Simulation summary

compound; system; method; remark; 0 → -1 charge transition level above the valence band top, atoms fixed in the relaxed structure of charge state 0 [eV]; vertical charge transition level below the CBM, charge 0 to -1 [eV]; -1 → 0 charge transition level above the valence band top, atoms fixed in the relaxed structure of charge state -1 [eV]; vertical charge transition level below the CBM, charge -1 to 0 [eV]
non-crystalline O₅₅.₅₆Na₂₂.₂₂Si₂₂.₂₂; Ce substitutional on Si, site average; HSE; "this method missed its lab check; a learned potential made the glass; HSE06 spreads holes too much in silica"; 4.63; 0.54; 1.54; 3.71